Calculated properties

r2SCAN+rVV10 run on Ba2UCu2As4 (space group C2/m, No. 12) finished: average volume per atom = 24.7 Å3/atom
DFT-HSE06 run on ordered AgInSe0.5S1.5 (space group C2, No. 5) finished: average volume per atom = 25.6 Å3/atom
DFT-r2SCAN run on Al26Ti6O43 (space group R-3) finished: average volume per atom = 8.9 Å3/atom
DFT-r2SCAN run on InZrTaN4 (space group Imma, No. 74) finished: average volume per atom = 13.2 Å3/atom